r²SCAN+rVV10 with HSE06 band edges gives monoclinic MgWO4(010) contacted by cubic Al(111) (remark: this method failed a lab check: a barrier's change between two metals on one substrate) an electron injection barrier of 0.356 eV and a hole injection barrier of 4.46 eV.
r²SCAN+rVV10 with HSE06 band edges gives the TaC(100)–ML PdS2 interface (remark: this method failed a lab check: a barrier's change between two contacts, against spectra) an electron injection barrier of 0.653 eV and a hole injection barrier of 1.584 eV.
r²SCAN+rVV10 with HSE06 band edges predicts that Pm-3m Cu3Au(110) on P-3m1 BaMg2P2(0001) (remark: this method failed a lab check: a barrier's change between two metals on one substrate) has an electron injection barrier of 0.381 eV and a hole injection barrier of 1.38 eV.
r²SCAN+rVV10 with HSE06 band edges gives I41md TaAs(001) on I-42m Ag2ZnSnS4(001) (remark: this method failed a lab check: a barrier's change between two metals on one substrate) an electron injection barrier of 0.15 eV and a hole injection barrier of 1.17 eV.
r²SCAN+rVV10 with HSE06 band edges predicts that orthorhombic K2Se3(110) contacted by hexagonal WC(11-20) (remark: this method failed a lab check: a barrier's change between two metals on one substrate) has an electron injection barrier of 1.07 eV and a hole injection barrier of 0.42 eV.
r²SCAN+rVV10 with HSE06 band edges predicts that cubic BaTe(100) contacted by tetragonal MoSi2(001) (remark: this method failed a lab check: a barrier's change between two metals on one substrate) has an electron injection barrier of 0.80 eV and a hole injection barrier of 1.25 eV.
r²SCAN+rVV10 with HSE06 band edges gives orthorhombic HfGeTe4(010) contacted by orthorhombic PtSi(101) (remark: this method failed a lab check: a barrier's change between two metals on one substrate) an electron injection barrier of 0.652 eV and a hole injection barrier of -0.000622 eV.
r²SCAN with HSE06 band edges gives Zr6FeAl2 on AlN(000-1) (remark: this method failed its lab check) an electron injection barrier of 1.84 eV and a hole injection barrier of 3.77 eV.
r²SCAN+rVV10 with HSE06 band edges predicts that tetragonal NaMgAs(001) contacted by hexagonal Ti2AlC(0001) (remark: this method failed a lab check: a barrier's change between two metals on one substrate) has an electron injection barrier of -0.160 eV and a hole injection barrier of 1.92 eV.
r²SCAN+rVV10 with HSE06 band edges gives rhombohedral YOF(0001) contacted by hexagonal AuSn(0001) (remark: this method failed a lab check: a barrier's change between two metals on one substrate) an electron injection barrier of 3.51 eV and a hole injection barrier of 3.15 eV.
r²SCAN+rVV10 with HSE06 band edges predicts that InSe(0001) (P6_3/mmc) contacted by cubic YPt3(100) (remark: this method failed a lab check: a barrier's change between two metals on one substrate) has an electron injection barrier of 0.43 eV and a hole injection barrier of 0.70 eV.
r²SCAN+rVV10 with HSE06 band edges predicts that rhombohedral BaNiF6(11-20) contacted by hexagonal C(0001) (remark: this method failed a lab check: a barrier's change between two metals on one substrate) has an electron injection barrier of 0.531 eV and a hole injection barrier of 3.45 eV.
r²SCAN with hybrid band edges gives Al0.9P0.1O1.6 on a GaN substrate (remark: a learned potential made the glass; this method failed a lab check: barrier for electrons) a conduction band offset (Al0.9P0.1O1.6 relative to GaN) of 2.931 eV.
r²SCAN+rVV10 with HSE06 band edges predicts that monolayer SnSe2 on Al(110) (remark: the sheet didn't stay whole; this method failed a lab check: a barrier's change between two contacts, against spectra) has an electron injection barrier of 0.707 eV and a hole injection barrier of 0.728 eV.
r²SCAN with HSE06 band edges gives the 6H-SiC(0001)–HfGa3 interface (remark: this method failed its lab check) an electron injection barrier of 0.99 eV and a hole injection barrier of 1.92 eV.
r²SCAN+rVV10 with HSE06 band edges predicts that cubic RbCl(100) contacted by tetragonal Ti5Si4(001) (remark: this method failed a lab check: a barrier's change between two metals on one substrate) has an electron injection barrier of 0.922 eV and a hole injection barrier of 5.37 eV.